Simulation summary

Crystal; Symmetry; Method; Net moment [μB/formula unit]
monoclinic RuCa2O5; P21/c; r²SCAN+rVV10; 0.00